| Formula | Symmetry | Theory | Conventional cell volume [Å³] | Number of formula units Z |
|---|---|---|---|---|
| Mg₃Ag₂Zn₂Ga₄ | P3̄m1 | DFT-r2SCAN | 201.9 | 1 |